Simulation summary

Bi4Se3S3 (Pmc21) by r2SCAN+rVV10 and r2SCAN → elastic stiffness constant C$_{44}$ 23.8 GPa, elastic stiffness constant C$_{55}$ 5.4 GPa, elastic stiffness constant C$_{66}$ 33.3 GPa
Ti$_3$RhN (Cmcm) by r2SCAN → elastic stiffness constant C$_{44}$ 82.9 GPa, elastic stiffness constant C$_{55}$ 109 GPa, elastic stiffness constant C$_{66}$ 78.9 GPa
ordered Ba$_{0.5}$Ca$_{0.5}$Al$_2$O$_4$ (Imm2) by r2SCAN → elastic stiffness constant C$_{11}$ 164 GPa, elastic stiffness constant C$_{12}$ 48.0 GPa, elastic stiffness constant C$_{13}$ 52.3 GPa, elastic stiffness constant C$_{22}$ 205 GPa, elastic stiffness constant C$_{23}$ 65.0 GPa, elastic stiffness constant C$_{33}$ 165 GPa
Ta3AuN (#63) by r2SCAN → elastic stiffness constant C$_{44}$ 57.6 GPa, elastic stiffness constant C$_{55}$ 85.4 GPa, elastic stiffness constant C$_{66}$ 135 GPa
PtGeSe$_4$ (C2/m) by r2SCAN+rVV10 → elastic stiffness constant C$_{44}$ 59.5 GPa, elastic stiffness constant C$_{55}$ 18.9 GPa, elastic stiffness constant C$_{66}$ 13.5 GPa, elastic stiffness constant C$_{15}$ -2.6 GPa, elastic stiffness constant C$_{25}$ -3.0 GPa, elastic stiffness constant C$_{35}$ -20.5 GPa
C$_{10}$H$_6$Br$_6$HgN$_2$ (C2/m) by r2SCAN+rVV10 → elastic stiffness constant C$_{46}$ 0.5 GPa
ordered BaGe$_{0.5}$Si$_{1.5}$O$_5$ (P2$_1$) by r2SCAN → elastic stiffness constant C$_{46}$ -0.2 GPa
ordered Hf$_{1.5}$Zr$_{0.5}$CSe (P3m1) by r2SCAN → elastic stiffness constant C$_{11}$ 303 GPa, elastic stiffness constant C$_{12}$ 84.3 GPa, elastic stiffness constant C$_{13}$ 98.7 GPa, elastic stiffness constant C$_{33}$ 324 GPa, elastic stiffness constant C$_{44}$ 133 GPa, elastic stiffness constant C$_{14}$ -0.8 GPa
ZrF$_4$·3H$_2$O (P2$_1$/c) by r2SCAN+rVV10 → elastic stiffness constant C$_{46}$ -9.4 GPa
Na$_4$NiTeO$_6$ (P$\bar{1}$) by r2SCAN+U → elastic stiffness constant C$_{44}$ 49.0 GPa, elastic stiffness constant C$_{55}$ 66.5 GPa, elastic stiffness constant C$_{66}$ 45.6 GPa, elastic stiffness constant C$_{14}$ 4.0 GPa, elastic stiffness constant C$_{15}$ 0.7 GPa, elastic stiffness constant C$_{16}$ -5.4 GPa
Ti$_4$GeSb$_2$ (I4/mcm) by r2SCAN → elastic stiffness constant C$_{11}$ 173 GPa, elastic stiffness constant C$_{12}$ 46.3 GPa, elastic stiffness constant C$_{13}$ 45.3 GPa, elastic stiffness constant C$_{33}$ 195 GPa, elastic stiffness constant C$_{44}$ 51.2 GPa, elastic stiffness constant C$_{66}$ 47.3 GPa
As$_2$O$_3$ (P2$_1$) by r2SCAN+rVV10 → elastic stiffness constant C$_{46}$ 2.6 GPa
K$_3$VO$_2$(SO$_4$)$_2$ (P2$_1$) by r2SCAN → elastic stiffness constant C$_{11}$ 47.1 GPa, elastic stiffness constant C$_{12}$ 13.5 GPa, elastic stiffness constant C$_{13}$ 13.7 GPa, elastic stiffness constant C$_{22}$ 43.7 GPa, elastic stiffness constant C$_{23}$ 12.6 GPa, elastic stiffness constant C$_{33}$ 43.2 GPa
ZrNi$_2$Si$_3$ (I4/mmm) by r2SCAN → elastic stiffness constant C$_{11}$ 296 GPa, elastic stiffness constant C$_{12}$ 79.5 GPa, elastic stiffness constant C$_{13}$ 118 GPa, elastic stiffness constant C$_{33}$ 348 GPa, elastic stiffness constant C$_{44}$ 119 GPa, elastic stiffness constant C$_{66}$ 82.7 GPa
La$_2$NiAs$_2$ (P6$_3$/mmc) by r2SCAN → elastic stiffness constant C$_{11}$ 141 GPa, elastic stiffness constant C$_{12}$ 64.8 GPa, elastic stiffness constant C$_{13}$ 61.3 GPa, elastic stiffness constant C$_{33}$ 131 GPa, elastic stiffness constant C$_{44}$ 54.6 GPa
Tb3Os4Ge13 (Pm-3n) by r2SCAN → elastic stiffness constant C$_{11}$ 235 GPa, elastic stiffness constant C$_{12}$ 74.9 GPa, elastic stiffness constant C$_{44}$ 66.7 GPa
Pd$_2$ZnIn (Fm$\bar{3}$m) by r2SCAN → elastic stiffness constant C$_{11}$ 155 GPa, elastic stiffness constant C$_{12}$ 141 GPa, elastic stiffness constant C$_{44}$ 58.7 GPa
Ba3Ga2Ge2 (Immm) by r2SCAN → elastic stiffness constant C$_{44}$ 21.5 GPa, elastic stiffness constant C$_{55}$ 15.0 GPa, elastic stiffness constant C$_{66}$ 34.5 GPa
Ba2IrN2 (I4/mmm) by r2SCAN → elastic stiffness constant C$_{11}$ 96.0 GPa, elastic stiffness constant C$_{12}$ 44.7 GPa, elastic stiffness constant C$_{13}$ 36.4 GPa, elastic stiffness constant C$_{33}$ 147 GPa, elastic stiffness constant C$_{44}$ 20.2 GPa, elastic stiffness constant C$_{66}$ 42.1 GPa
Sc$_4$ZrZn (P4/mmm) by r2SCAN → elastic stiffness constant C$_{11}$ 118 GPa, elastic stiffness constant C$_{12}$ 27.2 GPa, elastic stiffness constant C$_{13}$ 50.3 GPa, elastic stiffness constant C$_{33}$ 93.8 GPa, elastic stiffness constant C$_{44}$ 57.6 GPa, elastic stiffness constant C$_{66}$ 29.1 GPa
Mo$_5$Cr (Cmmm) by r2SCAN → elastic stiffness constant C$_{11}$ 404 GPa, elastic stiffness constant C$_{12}$ 199 GPa, elastic stiffness constant C$_{13}$ 139 GPa, elastic stiffness constant C$_{22}$ 389 GPa, elastic stiffness constant C$_{23}$ 133 GPa, elastic stiffness constant C$_{33}$ 457 GPa
Ni(NO3)2·4H2O (P-1) by r2SCAN+U+rVV10 → elastic stiffness constant C$_{45}$ 1.7 GPa, elastic stiffness constant C$_{46}$ -3.4 GPa, elastic stiffness constant C$_{56}$ 0.5 GPa
Y$_2$MgZn$_2$ (P4/mbm) by r2SCAN → elastic stiffness constant C$_{11}$ 94.5 GPa, elastic stiffness constant C$_{12}$ 38.7 GPa, elastic stiffness constant C$_{13}$ 51.8 GPa, elastic stiffness constant C$_{33}$ 75.2 GPa, elastic stiffness constant C$_{44}$ 50.9 GPa, elastic stiffness constant C$_{66}$ 35.6 GPa
Fe$_3$Co$_3$Ga$_2$ (Pmmm) by r2SCAN → elastic stiffness constant C$_{44}$ 146 GPa, elastic stiffness constant C$_{55}$ 149 GPa, elastic stiffness constant C$_{66}$ 41.0 GPa